Calculated properties

cubic CeKCs₂Br₆ (space group Fm3̄m) / r2SCAN+U / ΔE to next VB (same spin): 1.61 eV / separation of the valence-band edges of the two spin channels: 1.62 eV
Tl2HfF6 (space group P-3m1) / r2SCAN / mean atoms-in-molecules (AIM) charge on Tl: 0.91 e / mean atoms-in-molecules (AIM) charge on Hf: 2.89 e / mean atoms-in-molecules (AIM) charge on F: -0.78 e
monoclinic SnMnCu₂SeS₃ (space group Cm) / r2SCAN / Cu-site Vzz: 1.61 ×10²¹ V/m² / asymmetry parameter of the electric field gradient at Cu: 0.42 / Cu NQCC (absolute value): 8.58 MHz / highest ν_NQR(Cu): 4.42 MHz / Mn-site Vzz: 1.45 ×10²¹ V/m² / asymmetry parameter of the electric field gradient at Mn: 0.79
trigonal NbTa₄Zr (space group P3̄m1) / r2SCAN / DOS(EF): 1.41 per eV per atom
Ga4Al2N5P (space group Cm), C substituting for P, 1 in 6 / r2SCAN (remark: doubtful) / theoretical widest DOS gap near the Fermi level EF: 0.447 eV
monoclinic PuCeNa₂S₄ (space group P2/m) / r2SCAN / me*: 18.00 m₀
trigonal AlKRb₂F₆ (space group P3̄m1) / PBEsol / lowest ω_opt(Γ) (< 0 if imaginary): -29.23 cm^-1 / average high-frequency dielectric constant: 1.826 / zero-frequency electronic refractive index (directional average): 1.351 / ne − no: -0.018
Mg2ZnP2 (space group P3m1), interstitial H, in the growth that favours it most / r2SCAN with HSE06 band edges / midgap formation energy: 1.48 eV
cubic AgPt₄La (space group F4̄3m) / r2SCAN / volume per atom: 19 Å³ per atom
rhombohedral Bi₂MgTe₄ (space group R3̄m) / HSE06+D3 / theoretical band gap: 1.2 eV
Cu4SiGeTe6 (space group Cm), -0.8% biaxial strain in the (100) plane / r2SCAN+SOC / theoretical band gap: 0.0 eV
orthorhombic Nb₅TaK₆O₁₈ (space group Pmm2) / r2SCAN / volume per atom: 13 Å³ per atom
tetragonal InAuMg₂Ba (space group I4mm) / r2SCAN / unscreened Drude ħω_p: 4.84 eV / unscreened plasma energy (minimum over polarisation directions): 4.61 eV / lowest-energy plasmon: 9.63 eV / quasi-static Q_LSPR (−ε1/ε2) at 633 nm: 0.51 / solar energy absorption of an opaque layer: 33 % / VLT (10 nm film): 32 %
HfTi2S6 (space group P-31m) / r2SCAN+rVV10 / me*: 0.74 m₀
monoclinic Sn₂CaGeTe₄ (space group P2/m) / r2SCAN+rVV10 shifted to the HSE06 gap / theoretical blueshift of the absorption onset from the bandgap: 0.32 eV / direct absorption edge (α = 10 μm⁻¹): 1.23 eV / α_direct at λ = 589 nm: 86 per μm / ideal solar cell efficiency for a 0.5 μm thick absorber with direct absorption only: 12.2 %
CsAgPb2Cl6 (space group P1) / r2SCAN shifted to the HSE06 gap with spin–orbit coupling / RI at 589 nm (vibration direction 30° from b): 2.06 / index of refraction at 23° to the a-axis for a wavelength of 589 nm: 2.12 / index of refraction at 589 nm for light polarized 37° from the c-axis: 2.14